First-principles data

According to r2SCAN+rVV10, KHBOF3 in P21 has a magnetic moment of 0.00 μB/formula unit.
According to PBEsol+SOC, Mg2MnAs2O8 in P-1 (remark: another spin order may be lower) has a total magnetic moment per formula unit of 5.00 μB.
According to optB88-vdW, CrP4 in C2/c has a magnetic moment of 0.00 μB per formula unit.
According to PBE+U, Na₄Ag₂Mn₃O₆ in C2/c, monoclinic has a total magnetic moment per formula unit of 0.00 Bohr magnetons.
According to r2SCAN+rVV10, PbBi₂HgTe₄ in P3m1, trigonal has a net moment per formula unit of 0.00 μB.
At the DFT (r2SCAN) level, LiScTi₂O₆ in R3, rhombohedral shows a total spin moment of 0.00 μB/formula unit.
According to DFT (r2SCAN), Sb₂TiScO₆ in Pmm2, orthorhombic (remark: another spin order may be lower) has a total magnetic moment of 0.68 μB/formula unit.
According to r2SCAN+rVV10, Li₂TcI₆ in C2/m, monoclinic has a total magnetic moment per formula unit of 0.00 μB.
At the MGGAC level, CaCoNiGe2 in I-4m2 (remark: other calculations of this phase find no net moment) shows a net magnetic moment of 1.10 μB/formula unit.
At the rev-vdW-DF2 level, Zn₂CrS₄ in Fmm2, orthorhombic (remark: another spin order may be lower) shows a net magnetic moment of 2.00 μB per formula unit.
At the r2SCAN+rVV10 level, CuNiCoSnS₄ in P-42₁m, tetragonal shows a total magnetic moment per formula unit of 0.00 Bohr magnetons.
At the hybrid DFT (HSE06) level, Pr₂Hf₂O₅S₂ in I4/mmm, tetragonal (remark: another spin order may be lower) shows a magnetic moment per formula unit of 4.00 μB.